1. Hf4NbIr3 (space group I4/mmm): r²SCAN closest Hf–Ir contact distance 2.82 Å, closest Hf–Nb contact distance 2.84 Å
2. EuIrSiN (space group P4/nmm): r²SCAN closest Si–N contact distance 1.71 Å, closest Ir–Si contact distance 2.36 Å, closest Eu–N contact distance 2.39 Å